Computed values

| Formula | Symmetry | System | Method | Phonon frequency below which 50% of the heat is carried for a grain size of 100 nm [cm-1] | Phonon frequency below which 90% of the heat is carried for a grain size of 100 nm [cm-1] |
|---|---|---|---|---|---|
| ZnSiP | C2/m, no. 12 | calculated at 300 K | DFT (r2SCAN) | 130 | 278 |
| Ca<sub>5</sub>Bi<sub>3</sub>F | I4/mcm, no. 140 | calculated at 600 K | r²SCAN+rVV10 | 35 | 157 |
| MgZnF4 | Pnc2 | at 600 K | DFT (r2SCAN) | 85 | 251 |
| KH<sub>2</sub>PO<sub>3</sub>S | Cm, no. 8 | calculated at 300 K | DFT (r2SCAN) | 67 | 335 |